Simulation summary

L1₁-ordered PtCu
functional: DFT-PBE
unit cell volume (hexagonal axes): 83.98 Å³
number of atoms in the cell: 6

galena (PbS) in Fm-3m
functional: DFT (LDA)
unit cell volume (8 atoms): 203.5 Å³

NS in P21/c
functional: vdW-DF2
unit cell volume (Z = 4): 142.5 Å³

Cr2Cu5Ga3 in P21/m
functional: DFT-r2SCAN
unit cell volume (Z = 4): 510.4 Å³
volume per atom: 12.76 Å³

Cs2KRbTe6 in Cm
functional: DFT-r2SCAN
unit cell volume: 874.5 Å³
number of atoms in the cell: 20
volume per atom: 43.73 Å³

Mg6S5Se in C222
functional: DFT-r2SCAN
unit cell volume: 558.1 Å³
number of atoms in the cell: 24
volume per atom: 23.25 Å³

LuPtIn in P-62m
functional: DFT-r2SCAN
unit cell volume (Z = 3): 186.8 Å³

K2CdBr4 in C2/m
functional: PET-OMAD-S (machine-learned potential)
unit cell volume: 430.6 Å³
number of formula units Z: 2
volume per atom: 30.76 Å³

ZrMoSn2S8 in C2/m
functional: PET-MAD-S 1.6 (machine-learned potential)
unit cell volume: 559.3 Å³
number of formula units Z: 2
volume per atom: 23.31 Å³

AlPO4 in P63mc
functional: DFT-r2SCAN
unit cell volume: 210.1 Å³
number of atoms in the cell: 12

Zr2TiSe4S2 in C2/m
functional: rVV10
unit cell volume: 432.3 Å³
number of atoms in the cell: 18
volume per atom: 24.01 Å³

NbSiAs in P4/nmm
functional: DFT-r2SCAN
unit cell volume: 97.20 Å³
number of atoms in the cell: 6

Au5Si in Cm
functional: DFT-r2SCAN
unit cell volume (Z = 2): 211.1 Å³

NbMnPd6 in P4/mmm
functional: DFT-r2SCAN
unit cell volume: 120.7 Å³
number of atoms in the cell: 8

SnGe in Pmma
functional: MS2
unit cell volume: 114.0 Å³
number of formula units Z: 2
volume per atom: 28.50 Å³

laihunite (Fe3Si2O8)
functional: PBE+U
unit cell volume (26 atoms): 295.6 Å³
volume per atom: 11.37 Å³

NaCa6MnW8O32 in P1
functional: r2SCAN+U+rVV10
unit cell volume: 598.6 Å³
number of formula units Z: 1

ZnIn2Te3Se in Cm
functional: DFT-PBEsol
unit cell volume (Z = 2): 440.3 Å³
volume per atom: 31.45 Å³

Li2BeCl4 in R-3
functional: DFT-r2SCAN
unit cell volume (hexagonal axes): 2865 Å³
number of formula units Z: 18

Ru9Zn7Sb8 in Fm-3m
functional: DFT-r2SCAN
unit cell volume: 1687 Å³
number of formula units Z: 4

Ba4PdPt3Te4 in C2
functional: DFT-r2SCAN
unit cell volume: 702.7 Å³
number of atoms in the cell: 24
volume per atom: 29.28 Å³

Sc2Sb2Se3Te3 in Cm
functional: PET-OMAD-S+D3(BJ) (machine-learned potential)
unit cell volume: 510.6 Å³
number of formula units Z: 2

VTaN2 in Imm2
functional: DFT-PBEsol
unit cell volume: 76.63 Å³
number of atoms in the cell: 8
volume per atom: 9.579 Å³

Hf4ZrTi3O4 in Cm
functional: MACE-MPA-0 (machine-learned potential)
unit cell volume (24 atoms): 344.4 Å³